DFT results

1. monoclinic TaNa₃F₈ (No. 15): r2SCAN meta-GGA formation energy -3.34 eV/atom
2. monoclinic FeAs₄F₁₈ (No. 14): r²SCAN+U+rVV10 formation energy -2.32 eV/atom
3. tetragonal TiLi₆Si (No. 127): r2SCAN meta-GGA formation energy -0.14 eV/atom
4. cubic NiSrBaSbO₆ (No. 216): r2SCAN meta-GGA formation energy -2.14 eV/atom
5. hexagonal Pt₅Mo (No. 189): PET-OMAD-S (machine-learned potential) formation energy -0.22 eV/atom
6. cubic HfAg₃LiTe₄ (No. 215): HSE06 hybrid DFT formation energy -0.63 eV/atom
7. monoclinic ThCu₂Cs₂Te₄ (No. 12): r²SCAN+rVV10 formation energy -1.04 eV/atom
8. rhombohedral FeKF₆ (No. 148): vdW-DF-cx (remark: doubtful: it includes the strain energy of another functional's geometry) formation energy -2.37 eV/atom
9. Sr2AuCu (Fm-3m): SCAN formation energy -0.42 eV/atom
10. rhombohedral Cu₃K₂CsAs₂ (No. 166): PET-OMat-S (machine-learned potential) formation energy -0.32 eV/atom
11. tetragonal NiWTi₂ (No. 123): r2SCAN meta-GGA formation energy -0.19 eV/atom
12. cubic Ir₇Ti₄Ge₆ (No. 229): r2SCAN meta-GGA formation energy -0.64 eV/atom